First-principles data

At the phonons at Γ and the response to a field (r2SCAN) level, InGa12AlN14 (space group P3) shows a static permittivity, as AMSET was given it of 10.0 and a polar phonon's effective energy of 89 meV.
At the PET-OMat-S (machine-learned potential) level, Ti3NbRu4 (space group P4/mmm) shows an elastic constant C44 of 88.47 GPa, a Poisson's ratio (Hill average) of 0.304, a longitudinal speed of sound in a polycrystal of 6.176 km/s, a transverse speed of sound in a polycrystal of 3.277 km/s and an elastic Debye temperature of 442.4 K.